Calculated properties

r2SCAN+rVV10 gives Cl6HgNaPa in No. 163 a principal EFG component V_zz at the Na site of 0.167 ×10²¹ V/m², an asymmetry parameter η of the Na EFG tensor of 0.00, a Na quadrupolar coupling magnitude of 0.419 MHz, a highest-frequency Na NQR line of 0.210 MHz, a principal EFG component V_zz at the Pa site of 2.59 ×10²¹ V/m² and an asymmetry parameter η of the Pa EFG tensor of 0.00.

r2SCAN+U+rVV10 predicts that AgI12Mn5 in No. 12 has a principal EFG component V_zz at the Ag site of 2.34 ×10²¹ V/m² and an asymmetry parameter η of the Ag EFG tensor of 0.03.

r²SCAN gives As3Os2P in No. 6 a principal EFG component V_zz at the P site of -7.16 ×10²¹ V/m² and an asymmetry parameter η of the P EFG tensor of 0.04.

r2SCAN+rVV10 predicts that IrLa4PS2 in No. 10 has a principal EFG component V_zz at the P site of -1.37 ×10²¹ V/m² and an asymmetry parameter η of the P EFG tensor of 0.91.

r²SCAN predicts that η-carbide-type Cu2OTi4 has a principal EFG component V_zz at the Cu site of -0.03 ×10²¹ V/m², a principal EFG component V_zz at the O site of 0.45 ×10²¹ V/m², an asymmetry parameter η of the O EFG tensor of 0.00, an O quadrupolar coupling magnitude of 0.276 MHz and a highest-frequency O NQR line of 0.083 MHz.

r2SCAN+rVV10 gives CuScSe5Sn2 in No. 36 a principal EFG component V_zz at the Cu site of -2.05 ×10²¹ V/m², an asymmetry parameter η of the Cu EFG tensor of 0.58, a Cu quadrupolar coupling magnitude of 10.9 MHz, a highest-frequency Cu NQR line of 5.74 MHz, a principal EFG component V_zz at the Sc site of 0.26 ×10²¹ V/m² and an asymmetry parameter η of the Sc EFG tensor of 0.58.

r²SCAN gives Si4Y2Zr3 in No. 14 a principal EFG component V_zz at the Y site of 4.16 ×10²¹ V/m² and an asymmetry parameter η of the Y EFG tensor of 0.50.

r²SCAN predicts that C3NTi8 in No. 186 has a principal EFG component V_zz at the C site of -0.73 ×10²¹ V/m², an asymmetry parameter η of the C EFG tensor of 0.58, a principal EFG component V_zz at the N site of -0.59 ×10²¹ V/m², an asymmetry parameter η of the N EFG tensor of 0.00, a N quadrupolar coupling magnitude of 0.290 MHz and a highest-frequency N NQR line of 0.218 MHz.